Computed values

## Sc6AsP2Se3 (C2/m)
DFT-r2SCAN results
remark: metallic, and in good metals electrons carry most of the heat
bulk over shear modulus: 1.46
longitudinal sound speed: 6.26 km/s
transverse sound speed: 3.74 km/s
mean sound speed: 4.14 km/s
Debye temperature: 455 K
minimum lattice thermal conductivity: 1.0 W/(m K)

## Nb3TeICl6 (P3m1)
r2SCAN+rVV10 results
bulk over shear modulus: 1.73
longitudinal sound speed: 3.15 km/s
transverse sound speed: 1.80 km/s
mean sound speed: 2.00 km/s
Debye temperature: 201 K
minimum lattice thermal conductivity: 0.43 W/(m K)

## PdNbB (Cmcm)
DFT-r2SCAN results
remark: metallic, and in good metals electrons carry most of the heat
bulk over shear modulus: 2.06
longitudinal sound speed: 6.53 km/s
transverse sound speed: 3.55 km/s
mean sound speed: 3.96 km/s
Debye temperature: 508 K
minimum lattice thermal conductivity: 1.4 W/(m K)

## β-Pd3Nb
DFT-r2SCAN results
remark: metallic, and in good metals electrons carry most of the heat
bulk over shear modulus: 2.56
longitudinal sound speed: 5.42 km/s
transverse sound speed: 2.75 km/s
mean sound speed: 3.08 km/s
Debye temperature: 369 K
minimum lattice thermal conductivity: 0.99 W/(m K)

## SrSc2In3 (P4/mmm)
DFT-r2SCAN results
remark: metallic, and in good metals electrons carry most of the heat
bulk over shear modulus: 2.07
longitudinal sound speed: 3.91 km/s
transverse sound speed: 2.12 km/s
mean sound speed: 2.36 km/s
Debye temperature: 239 K
minimum lattice thermal conductivity: 0.52 W/(m K)

## LT-Mo2ZrO8
DFT-r2SCAN results
bulk over shear modulus: 2.23
longitudinal sound speed: 5.22 km/s
transverse sound speed: 2.77 km/s
mean sound speed: 3.09 km/s
Debye temperature: 350 K
minimum lattice thermal conductivity: 0.87 W/(m K)

## TaMnCa2O6 (P-1)
r2SCAN+U results
bulk over shear modulus: 1.88
longitudinal sound speed: 6.92 km/s
transverse sound speed: 3.86 km/s
mean sound speed: 4.30 km/s
Debye temperature: 564 K
minimum lattice thermal conductivity: 1.6 W/(m K)

## Fe17Mn12 (I-43m)
DFT-r2SCAN results
remark: metallic, and in good metals electrons carry most of the heat
bulk over shear modulus: 1.86
longitudinal sound speed: 5.15 km/s
transverse sound speed: 2.88 km/s
mean sound speed: 3.21 km/s
Debye temperature: 413 K
minimum lattice thermal conductivity: 1.1 W/(m K)